Ti2CuB2 [Cmmm, no. 65] | r²SCAN | imaginary part of the interband dielectric function at 0.5 eV 35 | imaginary part of the interband dielectric function at 0.75 eV 26 | imaginary part of the interband dielectric function at 1 eV 25 | imaginary part of the interband dielectric function at 1.25 eV 20 | imaginary part of the interband dielectric function at 1.5 eV 20 | imaginary part of the interband dielectric function at 2 eV 18
YZr2Ga9 [P4/mmm, no. 123] | r²SCAN | imaginary part of the interband dielectric function at 3 eV 17 | imaginary part of the interband dielectric function at 5 eV 9.8
Zn5Al7 [Pmm2] | r²SCAN | imaginary part of the interband dielectric function at 0.5 eV 210 | imaginary part of the interband dielectric function at 0.75 eV 70 | imaginary part of the interband dielectric function at 1 eV 33 | imaginary part of the interband dielectric function at 1.25 eV 22 | imaginary part of the interband dielectric function at 1.5 eV 20 | imaginary part of the interband dielectric function at 2 eV 35
CaIrIn5 [P4/mmm] | r²SCAN | imaginary part of the interband dielectric function at 0.5 eV 33 | imaginary part of the interband dielectric function at 0.75 eV 31 | imaginary part of the interband dielectric function at 1 eV 35 | imaginary part of the interband dielectric function at 1.25 eV 39 | imaginary part of the interband dielectric function at 1.5 eV 36 | imaginary part of the interband dielectric function at 2 eV 21
CaYPtCu [F-43m] | r²SCAN | imaginary part of the interband dielectric function at 0.5 eV 75 | imaginary part of the interband dielectric function at 0.75 eV 21 | imaginary part of the interband dielectric function at 1 eV 10 | imaginary part of the interband dielectric function at 1.25 eV 7.3 | imaginary part of the interband dielectric function at 1.5 eV 6.7 | imaginary part of the interband dielectric function at 2 eV 7.7
TaMn2Ni9 [P4/mmm, no. 123] | r²SCAN | imaginary part of the interband dielectric function at 0.5 eV 53 | imaginary part of the interband dielectric function at 0.75 eV 59 | imaginary part of the interband dielectric function at 1 eV 55 | imaginary part of the interband dielectric function at 1.25 eV 40 | imaginary part of the interband dielectric function at 1.5 eV 31 | imaginary part of the interband dielectric function at 2 eV 32
Ni8Sn [I4/mmm, no. 139] | r²SCAN | imaginary part of the interband dielectric function at 3 eV 10 | imaginary part of the interband dielectric function at 5 eV 6.9
Ir7Zn [Fm-3m, no. 225] | r²SCAN | imaginary part of the interband dielectric function at 3 eV 13 | imaginary part of the interband dielectric function at 5 eV 8.5